[r2SCAN meta-GGA] La₂PdGa₁₀, thin (101)-oriented layer, slab thickness of about 13 Å, indexed in the ordered cell, Ga atoms nearest the surface replaced with Ge: work function = 4.18 eV
[r2SCAN meta-GGA] Ca₃Ru₂O₇ (1 1 0) (Cmc2₁, orthorhombic), terminated by O (out of CaO), with Ca (out of CaO) and O beneath: work function = 3.88 eV
[r2SCAN meta-GGA] Cr₃Fe (0001) (R3̄m, rhombohedral), film 4.8 angstroms in thickness (remark: doubtful): work function = 3.74 eV
[HSE06 hybrid DFT] CaAu₂GaAl (1 0 0) (P4/nmm, tetragonal), film 8.6 angstroms in thickness (remark: doubtful): work function = 4.01 eV
[r2SCAN meta-GGA] NbAu8 (I4/mmm), (100) surface: work function = 4.33 eV
[r2SCAN meta-GGA] Pt₂RhSb (1 0 1) (P4/mmm, tetragonal), terminated by half a layer of PtSb, with PtRh beneath: work function = 4.61 eV
[r2SCAN meta-GGA] Ho2Zn17 (R-3m), (01-12) surface, ending in half a plane of Zn over Ho: work function = 4.14 eV
[PBEsol+D3(BJ)] SrB₆ (1 1 0) (Pm3̄m, cubic), film 5.9 angstroms in thickness (remark: doubtful): work function = 4.83 eV; vs measured: SrB6 (Pm-3m): work function = 2.7 eV
[r2SCAN+rVV10] monoclinic TaS₃ (1 0 0) (P2₁/m, monoclinic), S-terminated, with S, Ta, S, S, S, S and Ta beneath: work function = 4.46 eV
[r2SCAN meta-GGA] Bi₃O₅ (1 1 0) (C2/m, monoclinic), O-terminated, with Bi beneath: work function = 5.30 eV
[r2SCAN meta-GGA] Sc₂B₃C₂ (1 0 1) (Cmmm, orthorhombic): work function = 3.33 eV
[r2SCAN meta-GGA] MoZn₅ (1 0 1) (Immm, orthorhombic): work function = 4.75 eV
[r2SCAN meta-GGA] Al₇C₃N₃ (0001) (P6₃mc, hexagonal), Al-terminated, with C beneath: work function = 3.81 eV
[DFT (PBEsol)] YRhPdZn (1 1 0) (F4̄3m, cubic), film 4.5 angstroms in thickness: work function = 3.44 eV
[r2SCAN meta-GGA] Ni₃Pt₄Sn (1 0 1) (I4/mmm, tetragonal), Ni-terminated, with Pt and Ni beneath: work function = 4.78 eV
[HSE06 hybrid DFT] Ir₃Pt (1 0 0) (I4/mmm, tetragonal), film 7.7 angstroms in thickness: work function = 5.77 eV
[r2SCAN meta-GGA] VCr5 (Cmmm), (010) surface, 18.0 Å film: work function = 4.86 eV
[r2SCAN meta-GGA] Ti₅Cr (1 0 0) (Cmmm, orthorhombic), film 8.9 angstroms in thickness: work function = 4.10 eV
[r2SCAN meta-GGA] V₂Al₅Ge₅ (0 0 1) (Cmcm, orthorhombic), AlGe-terminated, with V₂AlGe beneath: work function = 4.20 eV
[r2SCAN meta-GGA] Ti5Ge4 (Pnma), (100) surface, ending in 2 Ti over Ge: work function = 3.64 eV
[r2SCAN meta-GGA] Zr2InN (P63/mmc), (10-10) surface, ending in 2 N over Zr2In: work function = 4.16 eV
[r2SCAN meta-GGA] Fe₂Pd₃CuAl₆ (011̄4) (P3̄m1, trigonal): work function = 4.77 eV
[r2SCAN meta-GGA] W₂CoB₂ (0 0 1) (Immm, orthorhombic), terminated by half a layer of CoB₂, with W beneath: work function = 5.25 eV
[DFT (PBEsol)] Y₄CoAg (1 0 0) (C2/c, monoclinic), film 12.2 angstroms in thickness: work function = 2.84 eV